Computed values

delafossite YCuO2 [R-3m], interstitial O
functional: r2SCAN
E$_{b}$ of one added O atom: 0.82 eV
effective volume of one added oxygen atom: 3.2 Å3
change in total magnetic moment of the cell on adding one O atom: 2 μ_B
unsigned volume change induced by one extra oxygen atom: 3.21 Å3

ordered Hf$_{2.5}$Zr$_{0.5}$C$_{2}$ [C2/m], interstitial O
functional: r2SCAN
E$_{b}$ of one added O atom: 6.31 eV
effective volume of one added oxygen atom: -1.6 Å3
change in total magnetic moment of the cell on adding one O atom: 0.00 μ_B